Calculated properties

| Compound | Space group | System | Method | Remark | Highest optical phonon frequency at Γ [cm⁻¹] |
|---|---|---|---|---|---|
| Y6C3Se2S | C2/m | +0.5% biaxial strain in the (001) plane | PBEsol | without LO-TO splitting | 450 |